DFT results

Ir2Sr3Sb3 in Cmcm by r2SCAN+rVV10 => shortest Ir–Sb distance 2.63 Å, shortest Sr–Sb distance 3.26 Å, shortest Sr–Ir distance 3.32 Å
Pt2Rh4Y2B in I4/mmm by r²SCAN => shortest Rh–B distance 2.11 Å, shortest Pt–B distance 2.12 Å, shortest Y–Rh distance 2.90 Å
Cr2MnLi3S6 in C2/m by r²SCAN => shortest Mn–S distance 2.40 Å, shortest Cr–S distance 2.41 Å, shortest Li–S distance 2.52 Å
ZnPd6Sr2As in C2/m by r²SCAN => shortest Pd–As distance 2.43 Å, shortest Pd–Zn distance 2.52 Å, shortest Sr–Pd distance 3.14 Å
Rb3Cu2Cl7 in Ccce by r2SCAN+rVV10 => shortest Cu–Cl distance 2.25 Å, shortest Rb–Cl distance 3.25 Å
RhLa3NTe in P21/m by r2SCAN+rVV10 => shortest La–N distance 2.24 Å, shortest La–Rh distance 2.68 Å, shortest La–Te distance 3.36 Å
Cd2Cu2Ba2S5 in C2/m by r²SCAN => shortest Cu–S distance 2.28 Å, shortest Cd–S distance 2.53 Å, shortest Ba–S distance 3.18 Å
Al2GaAg8 in C2/m by r²SCAN => shortest Ag–Al distance 2.73 Å, shortest Ag–Ga distance 2.78 Å